* InYSe₂ (R3̄m, rhombohedral): r²SCAN volume of the unit cell (hexagonal axes, Z = 3) 343.3 Å³
* CdGeGa₂O₅ (P3m1, trigonal): r2SCAN+rVV10 volume of the unit cell 104.0 Å³, number of atoms in the cell 9